Compound	Space group	Theory	Result
Dy3LaS6	P21/m	r²SCAN	volume of the conventional unit cell (Z = 2) 480.0 Å³; volume per atom 24.00 Å³
CdFe2Ti8Zn	I4/mmm	r²SCAN	volume of the unit cell (24 atoms) 374.7 Å³; volume per atom 15.61 Å³
MoTi2Zr	P4/mmm	PBEsol	unit cell volume (4 atoms) 69.63 Å³
Sn3SeTe2	P-3m1	AM05	unit cell volume (Z = 1) 180.8 Å³
Br3Cl3K2Te	Cm	r2SCAN+rVV10	conventional cell volume 552.7 Å³; number of formula units Z 2
Mg2Au2Ga	Immm	PET-MAD-S 1.6 (machine-learned potential)	unit cell volume 188.0 Å³; number of atoms in the cell 10
orthorhombic tungsten ditelluride	-	revTPSS	cell volume V 316.3 Å³; number of atoms in the cell 12
ordered InP0.5As0.5	P-4m2	PBE	unit cell volume 112.1 Å³; number of atoms in the cell 4